First-principles data

[r2SCAN] ScLa4, (110)-oriented film, approximately 8 Å thick, {100} in cubic notation, with lutetium replacing the outermost lanthanum: electron work function = 2.8 eV
[r2SCAN] (11-23) ZnIr3Gd2 surface (space group No. 166): electron work function = 3.8 eV
[r2SCAN] (21-31) InBa3 surface (space group No. 176): electron work function = 2.4 eV
[r2SCAN] (20-1) Pd2Y3La2 surface (space group No. 12), terminated by Y over Pd: electron work function = 3.0 eV
[r2SCAN] BiMg5, (10-10)-oriented film, film thickness ca. 8 Å, Miller–Bravais indices {11-20} in the hexagonal parent, In substitution at the outermost Mg positions: electron work function = 3.9 eV
[r2SCAN] (101) Hf4C2O surface (space group No. 12): electron work function = 3.0 eV
[r2SCAN] (001) Rh4MgCa2Ge3 surface (space group No. 115), terminated by Ca over Rh: electron work function = 2.8 eV
[TASK] (110) Ta3Si surface (space group No. 82), 14.4-Å-thick slab: electron work function = 3.4 eV
[r2SCAN] (130) Ga8Ag3Na3 surface (space group No. 71): electron work function = 3.8 eV
[r2SCAN+rVV10] (10-11) IrLa8Se4S3 surface (space group No. 166), terminated by Se (out of Se2S2) over 3 La (out of 4 La) and IrSe2S: electron work function = 3.2 eV
[r2SCAN] Ta3Ge (space group I-4), (100) surface, ending in Ta over Ta and Ge: electron work function = 3.7 eV
[r2SCAN] Th2AlH4 (space group I4/mcm), (101) surface, ending in half a plane of H over Th: electron work function = 3.0 eV